Computed values

Formula & Space group & Method & Net magnetic moment per formula unit [μB] \\
\hline
Bi2O2(BO3) & Cmc21 & r²SCAN & 0.00 \\